## YbCrF$_6$ [R-3]
r²SCAN+U results
cell volume V (hexagonal axes): 348.7 Å³
number of atoms in the cell: 24

## KPdF$_6$ [R-3]
r²SCAN results
volume of the unit cell (hexagonal axes): 335.8 Å³
number of atoms in the cell: 24

## BaZrSn$_2$O$_7$ [Imma]
GGA-PBE results
unit cell volume: 621.0 Å³
number of formula units Z: 4

## spinel CdGa$_2$O$_4$ [Fd-3m]
GGA-PBE results
cell volume V: 667.0 Å³
number of formula units Z: 8
volume per atom: 11.91 Å³

## RhPtAl2 [P4/mmm]
PET-OMAD-S (machine-learned potential) results
cell volume (4 atoms): 54.80 Å³
volume per atom: 13.70 Å³

## RhCu$_2$Al$_3$ [P-3m1]
mBEEF results
volume of the unit cell: 77.60 Å³
number of atoms in the cell: 6

## akimotoite (MgSiO$_3$) [R-3]
LDA results
volume of the unit cell (hexagonal axes): 256.9 Å³
number of atoms in the cell: 30
volume per atom: 8.564 Å³

## C$_{17}$H$_{13}$BF$_4$N$_2$O$_3$ [P-1]
r²SCAN+rVV10 results
unit-cell volume (80 atoms): 745.6 Å³

## HfTiNbSn [P4mm]
MACE-MPA-0 (machine-learned potential) results
unit cell volume: 78.55 Å³
number of formula units Z: 1
volume per atom: 19.64 Å³

## rock salt EuTe
PBE0 results
unit cell volume (Z = 4): 291.9 Å³

## Hg$_2$SeTe [Pmm2]
Stillinger-Weber (force field) results
unit cell volume: 370.1 Å³
number of formula units Z: 3
volume per atom: 30.85 Å³

## BaWS$_4$ [I4$_1$/a]
HSE06+D3 results
unit cell volume: 650.4 Å³
number of atoms in the cell: 24